First-principles data

With HSE06 + SOC, we obtain for holes in AgInGeSe4 (space group I-4) a highest power factor over relaxation time (300 K) of 12 ×10¹⁰ W/(m K² s), a highest power factor over relaxation time (600 K) of 34 ×10¹⁰ W/(m K² s) and a highest power factor over relaxation time (900 K) of 48 ×10¹⁰ W/(m K² s). With PBE+D3, we obtain for orthorhombic Ba₃Er₂P₄S₁₆ (space group Pbcn) a formation energy of -1.25 eV/atom. Calculations on Li substituting for Mg (4-fold site) in Mg6YAg4 (space group P-6m2) (1 in 18) with HSEsol yield a density of states within about 0.4 eV of the Fermi level of 0.359 states/eV per atom. With r²SCAN+rVV10, we obtain for a-In₀.₃₈Ga₀.₃₃Zn₀.₂₉O₁.₃₅₅ (remark: a learned potential made the glass; this method failed its lab check; its conductivities tend to be low) a Allen-Feldman thermal conductivity at 300 K of 0.801 W/(m K) and a thermal diffusivity at 300 K of 0.309 mm²/s. Calculations on orthorhombic ZrTaGa (space group Ima2) with r²SCAN yield an electrons per atom (filled shells, Ga 4p) of 2.5 and a band centre from the Fermi level (filled shells, Ga 4p) of -2.64 eV. Calculations on tetragonal La₂MgZn₄Si₃ (space group P4̄m2) with r²SCAN yield a mean Bader charge (La) of 1.42 e, a mean Bader charge (Mg) of 1.47 e, a mean Bader charge (Zn) of -0.39 e and a mean Bader charge (Si) of -0.91 e. Calculations on a-Bi₀.₇Ta₀.₃O₁.₈ with r²SCAN+rVV10 (remark: a learned potential made the glass) yield a density of 8.480 g/cm³, a Young's modulus of 58.266 GPa, a mean coordination of the cations of 5.514, a mean bond length of 2.213 Å and a formation energy of -1.984 eV/atom. With r²SCAN, we obtain for orthorhombic Ca₂CoRh₄B₄ (space group Fmmm) a plasma frequency of 3.30 eV, a rms Fermi velocity of 3.97 ×10⁵ m/s, a resistivity times mean free path of 19.7 ×10⁻¹⁶ Ω m², a lowest plasma frequency of 2.29 eV, a highest plasma frequency of 4.14 eV and a resistivity times mean free path along best axis of 13.3 ×10⁻¹⁶ Ω m².